First-principles data

At the HSE06 with spin–orbit coupling level, orthorhombic silicon diphosphide in Pbam, orthorhombic shows a thermoelectric power of the undoped crystal at 900 K with density-of-states scattering of -513 uV/K.
At the HSE06 with spin–orbit coupling level, InSbSe in Pm, monoclinic shows a thermoelectric power of the undoped crystal at 900 K with density-of-states scattering of -552 uV/K.
According to r2SCAN with spin–orbit coupling, platinum disulphide (PtS₂) in R-3m, rhombohedral (remark: The undoped crystal's own electrons and holes change the coefficient by 10 μV/K or more up to 10¹⁸ per cm³ at 900 K, and the second set's often at heavier doping and lower temperature too. Those values hang on the gap, and on giving electrons and holes the same relaxation time. r2SCAN usually makes a gap too narrow. HSE06 gives these bands a gap of 2.11 eV) has a thermoelectric power of the undoped crystal at 900 K with density-of-states scattering of -744 uV/K.
According to r2SCAN with spin–orbit coupling, Ag2MgGeTe4 in I-42m (remark: The undoped crystal's own electrons and holes change the coefficient by 10 μV/K or more up to 10¹⁸ per cm³ at 300 K, up to 10¹⁹ at 600 K and up to 10²⁰ at 900 K, and the second set's often at heavier doping and lower temperature too. Those values, of which some even have their sign reversed, hang on the gap, and on giving electrons and holes the same relaxation time. r2SCAN usually makes a gap too narrow. HSE06 gives these bands a gap of 0.60 eV) has a thermoelectric power of the undoped crystal at 300 K with density-of-states scattering of -321 uV/K, a thermoelectric power of the undoped crystal at 600 K with density-of-states scattering of -167 uV/K and a thermoelectric power of the undoped crystal at 900 K with density-of-states scattering of -106 uV/K.
At the HSE06 with spin–orbit coupling level, AgCdInSe₃ in Cm, monoclinic shows a thermoelectric power of the undoped crystal at 600 K with density-of-states scattering of -573 uV/K and a thermoelectric power of the undoped crystal at 900 K with density-of-states scattering of -375 uV/K.
According to r2SCAN with spin–orbit coupling, As₄Ca₃In₂ in Pnnm, orthorhombic (remark: The undoped crystal's own electrons and holes change the coefficient by 10 μV/K or more up to 10¹⁸ per cm³ at 900 K, and the second set's often at heavier doping and lower temperature too. Those values hang on the gap, and on giving electrons and holes the same relaxation time. r2SCAN usually makes a gap too narrow. HSE06 gives these bands a gap of 0.82 eV) has a thermoelectric power of the undoped crystal at 300 K with density-of-states scattering of -897 uV/K, a thermoelectric power of the undoped crystal at 600 K with density-of-states scattering of -469 uV/K and a thermoelectric power of the undoped crystal at 900 K with density-of-states scattering of -295 uV/K.
At the r2SCAN with spin–orbit coupling level, Ag2SO4 in I-42m shows a thermoelectric power of the undoped crystal at 900 K with density-of-states scattering of -670 uV/K.
According to r2SCAN with spin–orbit coupling, AsSSe in C2/m, monoclinic (remark: The undoped crystal's own electrons and holes change the coefficient by 10 μV/K or more up to 10¹⁹ per cm³ at 600 K and up to 10²⁰ at 900 K, and the second set's often at heavier doping and lower temperature too. Those values, of which some even have their sign reversed, hang on the gap, and on giving electrons and holes the same relaxation time. r2SCAN usually makes a gap too narrow. HSE06 gives these bands a gap of 0.69 eV) has a thermoelectric power of the undoped crystal at 300 K with density-of-states scattering of -527 uV/K, a thermoelectric power of the undoped crystal at 600 K with density-of-states scattering of -298 uV/K and a thermoelectric power of the undoped crystal at 900 K with density-of-states scattering of -218 uV/K.
At the HSE06 with spin–orbit coupling level, NaSb in P2₁/c, monoclinic shows a thermoelectric power of the undoped crystal at 600 K with density-of-states scattering of -654 uV/K and a thermoelectric power of the undoped crystal at 900 K with density-of-states scattering of -434 uV/K.
According to r2SCAN with spin–orbit coupling, Sr2Cu2O5 in Pbam (remark: The undoped crystal's own electrons and holes change the coefficient by 10 μV/K or more up to 10²¹ per cm³ at 300 K, up to 10²¹ at 600 K and up to 10²¹ at 900 K, and the second set's often at heavier doping and lower temperature too. Those values, of which some even have their sign reversed, hang on the overlap, and on giving electrons and holes the same relaxation time. r2SCAN can close a real gap) has a thermoelectric power of the undoped crystal at 300 K with density-of-states scattering of -62 uV/K, a thermoelectric power of the undoped crystal at 600 K with density-of-states scattering of -90 uV/K and a thermoelectric power of the undoped crystal at 900 K with density-of-states scattering of -92 uV/K.
At the HSE06 with spin–orbit coupling level, CuAu-ordered AlAs₂Ga shows a thermoelectric power of the undoped crystal at 900 K with density-of-states scattering of -806 uV/K.
At the r2SCAN with spin–orbit coupling level, cubic germanium(II) telluride (remark: The undoped crystal's own electrons and holes change the coefficient by 10 μV/K or more up to 10¹⁸ per cm³ at 300 K, up to 10¹⁹ at 600 K and up to 10²⁰ at 900 K, and the second set's often at heavier doping and lower temperature too. Those values hang on the gap, and on giving electrons and holes the same relaxation time. r2SCAN can close a real gap. HSE06 gives these bands a gap of 0.29 eV) shows a thermoelectric power of the undoped crystal at 600 K with density-of-states scattering of 63 uV/K and a thermoelectric power of the undoped crystal at 900 K with density-of-states scattering of 46 uV/K.